Computed values

DFT (r2SCAN) gives NiLa5Ge2 (space group Pbam, orthorhombic) a L* value of 76, a CIELAB a* of 0.00, a b* coordinate in CIELAB colour space of 3 and a CIE 1976 a,b chroma of 3. MS-PBEl gives Ti2PbSr3O9 (space group P-3m1, trigonal) a formation energy from the elements of -2.6 eV/atom. r²SCAN+rVV10 predicts that Sn2AgRbBr6 (space group R3, rhombohedral) has a formation energy from the elements of -0.9 eV/atom. DFT (PBEsol) predicts that AuKRbAs (space group P21/m, monoclinic) has a lowest optical-branch frequency at the BZ center (negative for an imaginary mode) of 43.57 cm^-1. DFT (r2SCAN) predicts that Ta10Ge6C (space group P-31m, trigonal) has a DOS(EF) of 0.48 per eV per atom. r²SCAN+rVV10 predicts that amorphous Ge33Te61Se6 (remark: a learned potential made the glass; its conductivities tend to be high) has a minimum thermal conductivity κ_min at 300 K from the Cahill model of 0.26 W/(m K), a Cahill–Pohl κ_min(T → ∞) of 0.26 W/(m K), a longitudinal acoustic velocity of 2.29 km s⁻¹ and a shear sound velocity of 1.27 km s⁻¹. r²SCAN+rVV10 with HSE06 band edges predicts that a WSSe/Mo0.75W0.25Te2 heterobilayer (remark: this method failed a lab check: barrier for holes) has a VBM of the bottom layer relative to the top layer of 0.215 eV. r²SCAN+rVV10 predicts that BaCa2PbCl8 (space group P2/m) has an average Bader volume per Ba atom of 27.1 Å³, an average Bader volume per Ca atom of 13.6 Å³, an average Bader volume per Pb atom of 24.1 Å³ and an average Bader volume per Cl atom of 35.4 Å³. DFT (r2SCAN) gives recoil-free γ-ray resonance absorption by europium-151 in Ga4Eu3Ge6 (space group C2/m, monoclinic) a mean IS (vs. EuF3) of -10.1 mm/s. DFT (r2SCAN) predicts that Al3BN4 (space group Cm) has a formation energy from the elements of -1.3 eV/atom. r²SCAN+rVV10 predicts that the (101) facet of GaNaGeSe4 (space group I-4, tetragonal) (remark: may be polar) has a surface energy per unit area of 0.5 J m-2. DFT (r2SCAN) gives CeAgSn (space group P63mc) a Ce 5d contribution to N(EF) in states per eV per Ce atom of 0.055, a Ce 4f contribution to N(EF) in states per eV per Ce atom of 0.025, an Ag 4d contribution to N(EF) in states per eV per Ag atom of 0.006, a Sn 5s contribution to N(EF) in states per eV per Sn atom of 0.00 and a Sn 5p contribution to N(EF) in states per eV per Sn atom of 0.024.